Calculated properties

compound, functional, remark, result
monolayer PbFI stacked on monolayer GeH, r2SCAN+rVV10, -, binding energy 7.20 meV/Å²; spacing 2.88 Å; interface dipole -0.0871 eV
MgCl2 on HfSSe, r2SCAN+rVV10, -, binding energy 10.6 meV/Å²; spacing 3.50 Å; interface dipole -0.0838 eV
monolayer WTeSe stacked on monolayer MoS2, r2SCAN+rVV10, -, binding energy 17.7 meV/Å²; spacing 3.45 Å; interface dipole -0.0410 eV
monolayer Mo0.25W0.75Te2 stacked on monolayer ZrS2, r2SCAN+rVV10, "unreliable, as it has next to no gap", binding energy 15.91 meV/Å²; spacing 3.589 Å; interface dipole -0.298 eV
monolayer ZrNI stacked on monolayer BiTeI, r2SCAN+rVV10, "unreliable, as it has next to no gap", binding energy 12.22 meV/Å²; spacing 3.778 Å
monolayer WSe2 stacked on monolayer PtSe2, r2SCAN+rVV10, -, binding energy 16.10 meV/Å²; spacing 3.542 Å; interface dipole -0.104 eV
monolayer GeI2 stacked on monolayer SnS, r2SCAN+rVV10, -, binding energy 13.77 meV/Å²; spacing 3.559 Å; interface dipole -0.088 eV
monolayer PtSeS stacked on monolayer BiOBr, r2SCAN+rVV10, -, binding energy 12.48 meV/Å²; spacing 3.422 Å; interface dipole 0.073 eV
BiITe on BiOBr, r2SCAN+rVV10, -, binding energy 10.8 meV/Å²; spacing 3.58 Å; interface dipole 0.0365 eV
monolayer SrFI stacked on monolayer WTeS, r2SCAN+rVV10, -, binding energy 12.3 meV/Å²; spacing 3.61 Å; interface dipole -0.0973 eV
PbO on PtS2, r2SCAN+rVV10, -, binding energy 13.5 meV/Å²; spacing 3.44 Å; interface dipole -0.508 eV
monolayer WSe2 stacked on monolayer WSi2N4, r2SCAN+rVV10, -, binding energy 19.37 meV/Å²; spacing 3.41 Å; interface dipole 0.131 eV